First-principles data

| formula | symmetry | theory | result |
|---|---|---|---|
| CuCr2S4 | Fd-3m | r2SCAN | total magnetic moment 5.11 μB per formula unit |
| LaB2C2 | P4/mbm | r2SCAN | net magnetic moment 0.00 μB/formula unit |
| tetragonal Cs4CoO4 | #121 | PBE | net moment 0.00 μB/formula unit |
| orthorhombic Si2(CN2)N2 | #41 | r2SCAN+rVV10 | magnetic moment 0.00 μB/formula unit |